Within rVV10, C2N4O4S3 in C2/c is found to have a calculated Eg^dir of 1.549 eV.
Within GW (G₀W₀@r²SCAN), CuCd2GaSe4 in I-42m (lattice fixed to that of CuHg2GaSe4) is found to have a calculated Eg^dir of 0.743 eV.
Within DD-PBE0+SOC, Cs3AsO4 in P63 is found to have a calculated Eg^dir of 6.199 eV.
Within r²SCAN, Mg5HgS4Se2 in P3m1 (-4.5% biaxial strain in the (11-20) plane) is found to have a calculated Eg^dir of 1.502 eV.